Calculated properties

## monoclinic PbCdSn2S4 in P2/m, monoclinic
r2SCAN meta-GGA results
average volume per atom: 24.0 A^3/atom

## orthorhombic V2Cr2Al5 in Immm, orthorhombic, +2% biaxial strain in the (001) plane
DFT (PBEsol) results
remark: doubtful
smallest first-neighbour distance of vanadium: 2.412 Å